Calculated properties

compound, symmetry, functional, result
RuCoIrSi6, I4mm, PBE, volume of the unit cell (Z = 2) 261.3 Å³
cubic Laves phase TmPt2, -, PBE+D3, unit cell volume (Z = 8) 432.7 Å³
cubic LiMgAs, "F-43m, #216", PBEsol, unit-cell volume (12 atoms) 232.6 Å³
tetragonal LiSr2CBr, "P4/mmm, #123", PET-OMAD-S (machine-learned potential), unit-cell volume 119.7 Å³; number of formula units Z 1
cubic MoSnO4, "P213, #198", PBEsol, conventional cell volume 384.9 Å³; number of formula units Z 4; volume per atom 16.04 Å³
cubic V3P, "Pm-3n, #223", PET-MAD-S 1.6 (machine-learned potential), volume of the unit cell (Z = 2) 96.79 Å³; volume per atom 12.10 Å³
hexagonal Ba3Mg3In2Ga, "P-62m, #189", HSE06, unit cell volume 296.7 Å³; number of atoms in the cell 9; volume per atom 32.96 Å³
tetragonal PrOBr, "P4/nmm, #129", PBE, unit cell volume 142.5 Å³; number of atoms in the cell 6
orthorhombic Mg3ZnSeS2Te, "Pmm2, #25", SevenNet-0 (machine-learned potential), volume of the conventional unit cell 205.7 Å³; number of formula units Z 1
orthorhombic La3Ag2, "Fmmm, #69", r2SCAN+D3(BJ)-ATM, cell volume (Z = 4) 577.0 Å³
monoclinic SnSiGe2, "Cm, #8", PET-OMat-S (machine-learned potential), cell volume 617.4 Å³; number of formula units Z 6
tetragonal GaAsS4, "I-4, #82", HSE06, volume of the conventional unit cell (Z = 2) 297.4 Å³
TaCu2Pd, Pmmn, r2SCAN, unit cell volume (Z = 2) 111.2 Å³
MgNiO2, Pmmm, r2SCAN, volume of the unit cell 36.42 Å³; number of formula units Z 1; volume per atom 9.105 Å³
tetragonal Mg2SnSiAs4, "I-42m, #121", PBEsol, volume of the unit cell 404.1 Å³; number of formula units Z 2
cubic Co2GaGe, "Fm-3m, #225", PET-OMat-S (machine-learned potential), unit cell volume 195.5 Å³; number of formula units Z 4; volume per atom 12.22 Å³
tetragonal Y4ScRh5, "P4/mmm, #123", r2SCAN, unit cell volume 192.4 Å³; number of formula units Z 1
Zn2OS, I-42d, r2SCAN, volume of the conventional unit cell (16 atoms) 243.4 Å³
cubic Fe3GaN, "Pm-3m, #221", PBEsol, cell volume (5 atoms) 51.95 Å³
orthorhombic CdHg4S2Se3, "Imm2, #44", PBEsol, volume of the unit cell 545.3 Å³; number of formula units Z 2; volume per atom 27.27 Å³
orthorhombic Y3Ni4P4, "Immm, #71", r2SCAN, unit cell volume (Z = 2) 339.7 Å³
rhombohedral MgPt2Zn2Ga2, "R-3m, #166", PET-MAD-S 1.6 (machine-learned potential), unit-cell volume (hexagonal axes) 334.0 Å³; number of formula units Z 3
K5NaAu2O2, I4/mmm, PBE, cell volume 556.0 Å³; number of formula units Z 2; volume per atom 27.80 Å³
monoclinic Ba2ZrTiS6, "Pc, #7", r2SCAN+rVV10, unit cell volume 470.4 Å³; number of atoms in the cell 20